Calculated properties

We ran r²SCAN with spin–orbit coupling on holes in hexagonal LaBr3 (P63/m) and found that its thermoelectric power (TEP) at 300 K with doping of 1e+18 per cubic centimetre is 601 μV/K, its thermoelectric power (TEP) at 300 K with doping of 1e+19 per cubic centimetre is 405 μV/K, its thermoelectric power (TEP) at 300 K with doping of 1e+20 per cubic centimetre is 223 μV/K and its thermoelectric power (TEP) at 300 K with doping of 1e+21 per cubic centimetre is 81 μV/K.

We ran PBE0 on P on Si's site next to P on Si's site in ZrSiO4 (I41/amd) and found that its E$_{bind}$ (positive means attraction) for ($\mathrm{P_{Si}}$–$\mathrm{P_{Si}}$)$^{2+}$ from $\mathrm{P_{Si}}^{+}$ + $\mathrm{P_{Si}}^{+}$ is -0.24 eV, its E$_{bind}$ (positive means attraction) for ($\mathrm{P_{Si}}$–$\mathrm{P_{Si}}$)$^{0}$ from $\mathrm{P_{Si}}^{-}$ + $\mathrm{P_{Si}}^{+}$ is 0.25 eV and its E$_{bind}$ (positive means attraction) for ($\mathrm{P_{Si}}$–$\mathrm{P_{Si}}$)$^{2-}$ from $\mathrm{P_{Si}}^{-}$ + $\mathrm{P_{Si}}^{-}$ is -0.17 eV.

We ran r²SCAN+rVV10 on Si–Y–O–N glass (38.6 at.% Si, 2 at.% Y, 17.8 at.% O and 41.6 at.% N) (remark: a learned potential made the glass; this method failed its lab check; its conductivities tend to be low) and found that its Allen-Feldman thermal conductivity at 300 K is 1.18 W m-1 K-1 and its thermal diffusivity κ/(ρc) at 300 K is 0.581 mm²/s.

When AgYSSe (R3m) is calculated with HISS, the calculated smallest valence-to-conduction band gap at the same k-point is 3.680 eV, the orientationally averaged effective hole mass (harmonic average) is 0.361 m0, the stiffness matrix element C11 is 117.4 GPa, the stiffness matrix element C12 is 50.51 GPa, the stiffness matrix element C13 is 41.93 GPa and the stiffness matrix element C33 is 74.75 GPa.

When the 119Sn Mössbauer resonance in La$_2$Ni$_3$AuSn$_4$ (P$\bar{4}$m2) is calculated with r²SCAN, the ⟨δ⟩ relative to CaSnO$_3$ or SnO$_2$ is 1.71 mm/s.

We ran r²SCAN on Ca3Co2Cu2P4 (P-3m1) and found that its V$_{zz}$(Co) is -2.07 ×10²¹ V/m², its asymmetry parameter η of the Co EFG tensor is 0.01, its absolute value of the nuclear quadrupole coupling constant of cobalt is 21.0 MHz, its max. NQR freq. (Co) is 4.51 MHz, its V$_{zz}$(Cu) is 10.9 ×10²¹ V/m² and its asymmetry parameter η of the Cu EFG tensor is 0.01.

We ran r²SCAN on La2RhAu (Amm2) and found that its density ρ is 9.319 g cm⁻³, its avg. NN distance r$_{NN}$ is 2.845 Å, its unit-cell edge length a is 4.614 Å, its lattice parameter b is 4.132 Å, its c-axis lattice parameter is 10.80 Å and its ⟨d$_{NN}$⟩ (Rh site, 9-fold coordination) is 3.124 Å.

When Y$_2$RhSi (Amm2) is calculated with r²SCAN, the formation enthalpy is -0.89 eV/atom.

We ran r²SCAN on an ordered Sr$_{0.2}$Ca$_{0.8}$O(31$\bar{2}$) slab (C2/m) (SrCa$_4$O$_5$ termination above SrCa$_4$O$_5$) and found that its outward relaxation of surface O atoms relative to the slab center is -0.06 Å, its outward relaxation of surface Ca atoms relative to the slab center is -0.07 Å and its outward relaxation of surface Sr atoms relative to the slab center is 0.14 Å.

We ran r²SCAN on Fe$_3$PdN (Pm$\bar{3}$m) and found that its spectral position of the reflectivity minimum is 610 nm and its reflectance at the local minimum of the reflection spectrum is 45 %.

We ran r²SCAN+rVV10 on the 121Sb Mössbauer spectrum of GaSb (P42/mnm) and found that its Sb isomer shift δ (vs. InSb) is 0.63 mm/s, its Sb quadrupole coupling constant is -0.65 mm/s, its V$_{zz}$(Sb) is 1.49 ×10²¹ V/m² and its asymmetry parameter η of the Sb EFG tensor is 0.05.

We ran r²SCAN on Eu$_6$NpO$_{12}$ (R$\bar{3}$) and found that its elastic constant C$_{11}$ is 227 GPa, its elastic constant C$_{12}$ is 112 GPa, its elastic constant C$_{13}$ is 82.1 GPa, its elastic constant C$_{33}$ is 230 GPa, its elastic constant C$_{44}$ is 58.6 GPa and its elastic constant C$_{14}$ is -5.4 GPa.

We ran HSE12s on the (110) surface of Fe4Ge (I4/m) (13.1 Å film) and found that its total magnetic moment per atom is 2.44 μB/atom.

When CaPdBN (P4/nmm) is calculated with r²SCAN with spin–orbit coupling (remark: The undoped crystal's own electrons and holes change the coefficient by 10 μV/K or more up to 10²⁰ per cm³ at 300 K, up to 10²¹ at 600 K and up to 10²¹ at 900 K, and the second set's often at heavier doping and lower temperature too. Those values, of which some even have their sign reversed, hang on the overlap, and on giving electrons and holes the same relaxation time. r2SCAN can close a real gap. HSE06 gives these bands no gap), the thermoelectric power of the undoped crystal at 300 K is -3 μV/K, the thermoelectric power of the undoped crystal at 600 K is -8 μV/K and the thermoelectric power of the undoped crystal at 900 K is -7 μV/K.

When Ti$_6$SiN$_4$ (Cmcm) is calculated with r²SCAN with the coupling to phonons, the r2SCAN Sommerfeld coefficient is 20.08 mJ/(mol K²).

When Hf$_3$C$_2$N (P$\bar{3}$m1) is calculated with r²SCAN, the density of states at the Fermi level with spin-orbit coupling is 0.15 per eV per atom and the cohesive energy E$_c$ including the spin-orbit interaction is 7.77 eV/atom.

When ordered Hg$_{0.5}$Cd$_{0.25}$Zn$_{0.25}$Te (R3m) is calculated with r²SCAN+rVV10, the density ρ is 6.85 g cm⁻³, the signed distance to the hull of all other phases (positive above) is 19 meV atom⁻¹ and the cohesive energy of the solid is 2.14 eV/atom.

When Cu$_2$MgAl$_3$PS$_5$ (P$\bar{4}$) is calculated with derived from HSE06, and from the study of doping limits (r²SCAN, against HSE06's band edges), the Fermi energy range ΔE$_F$ between the two doping limits is 0.54 eV.

We ran r²SCAN on ScHfRuIr (F-43m) and found that its calculated band gap E$_g$ is 0.00 eV.

We ran AM05 on Ag2ZnTiS4 (I-4) and found that its cell volume per atom is 21.2 Å^3/atom.

When a substitutionally disordered alloy of NiAl$_{1-x}$Zn$_x$ (x = 0.267) (Pm$\bar{3}$m) is calculated with r²SCAN, the cell volume per atom is 11.7 Å^3/atom.

We ran r²SCAN+rVV10 on Fm$\bar{3}$m Al(111) deposited on Fd$\bar{3}$m LiGa(111) and found that its interfacial work of separation is 1.00 J m⁻², its minimum atom–atom distance between film and substrate is 2.63 Å and its contact potential difference V$_{CPD}$ is 1.02 eV.

When SrYAgSe$_3$ (Cmcm) is calculated with r²SCAN-L, the orientationally averaged effective hole mass (harmonic average) is 0.498 m0.

We ran MS0 on V$_{15}$Fe (Cmmm) (at a pressure of 8 GPa) and found that its DOS within ~0.4 eV of E$_F$ is 1.379 states/eV per atom.

When BaLa$_2$Ga$_6$ (P6/mmm) is calculated with r²SCAN (remark: metallic, and in good metals electrons carry most of the heat), the B/G ratio is 1.32, the longitudinal sound velocity is 4.49 km s⁻¹, the speed of sound (transverse waves) is 2.75 km s⁻¹, the average sound velocity is 3.04 km s⁻¹, the characteristic Debye temperature Θ is 308 K and the minimum lattice thermal conductivity κ$_{min}$ is 0.64 W m-1 K-1.

When CaNi4Si (Pnma) (no spin) is calculated with r²SCAN, the formation enthalpy is -0.37 eV/atom.

When Fm$\bar{3}$m Au(110) deposited on P$\bar{3}$m1 CaMg$_2$N$_2$(10$\bar{1}$1), fit 3 is calculated with r²SCAN+rVV10 (remark: this method failed a lab check: work of separation), the interfacial work of separation is 1.53 J m⁻².

We ran r²SCAN on Sr$_4$Pd$_3$Au (Pmm2) and found that its calculated band gap E$_g$ is 0.00 eV.

We ran r²SCAN and r²SCAN+rVV10 on ordered Mg$_{0.5}$Zn$_{0.5}$Se (I$\bar{4}$2d) and found that its largest linear electro-optic coefficient is 1.58 pm/V, its largest product of the cubed refractive index and the Pockels coefficient is 18.6 pm/V and its maximum n³r/ε with ε along the applied field is 2.37 pm/V.

We ran r²SCAN on LiCa$_2$C$_3$H (P4/mbm) (remark: without LO-TO splitting) and found that its maximum zone-center phonon frequency (no LO-TO splitting) is 1762 cm^-1.

We ran r²SCAN on CePr$_3$Pm$_2$N$_6$ (C2/m) and found that its average interband contribution to Im(ε) in the 800–2500 nm range is 5.8.

We ran r²SCAN+rVV10 on SrSbAs (P2$_1$/m) and found that its elastic constant C$_{46}$ is 2.7 GPa.